Formula; Symmetry; Case; Functional; Maximum first-shell bond length around carbon [Å]
In₂C₃N₆; C2/m; +1.5% uniaxial strain parallel to [100]; hybrid DFT (HSE06); 1.271